Simulation summary

- LaAu2ZnGe in I4mm, tetragonal: DFT (r2SCAN) unit cell volume 206.5 Å³, number of formula units Z 2